Task: estimate the RPA@r2SCAN result for hafnium indium carbide (Hf2InC) (R-3m).
Answer: heat of formation -0.74 eV/atom